| Compound | Space group | Method | Result |
|---|---|---|---|
| rhombohedral Al2In5N7 | R-3m, #166 | PET-MAD-S 1.6 (machine-learned potential) | conventional cell volume (hexagonal axes) 476.9 Å³; number of formula units Z 3; volume per atom 11.36 Å³ |
| cubic Ag2MgPm | Fm-3m, #225 | PBEsol | unit cell volume (Z = 4) 343.2 Å³ |
| monoclinic Au5AgBa12 | C2/m, #12 | r²SCAN+rVV10 | volume of the unit cell 1744 Å³; number of formula units Z 2 |
| hexagonal ZnMg3O4 | P6_3/mmc, #194 | r²SCAN+rVV10 | unit cell volume 176.0 Å³; number of atoms in the cell 16 |
| monoclinic BiCsN | C2/m, #12 | r²SCAN+SOC | conventional cell volume (Z = 4) 452.3 Å³; volume per atom 37.69 Å³ |
| Y2PdAuGa4 | Amm2 | r2SCAN | conventional cell volume 298.1 Å³; number of formula units Z 2 |
| monoclinic Ir4PdNiSi4 | C2/m, #12 | HISS | volume of the unit cell (20 atoms) 271.3 Å³ |
| cubic TiPaRa2O6 | Fm-3m, #225 | r2SCAN | cell volume V 626.0 Å³; number of formula units Z 4 |
| trigonal MgRbSbCl6 | P312, #149 | r2SCAN | unit cell volume 286.1 Å³; number of atoms in the cell 9; volume per atom 31.79 Å³ |
| orthorhombic CuLa2O4 | Cmce, #64 | r2SCAN | volume of the unit cell 381.6 Å³; number of formula units Z 4 |
| hexagonal Mo3TiAlN6 | P6_322, #182 | PBEsol | cell volume 215.2 Å³; number of formula units Z 2 |
| orthorhombic Al6CuNiMo2 | Amm2, #38 | PET-OMat-S (machine-learned potential) | volume of the unit cell (Z = 2) 286.6 Å³ |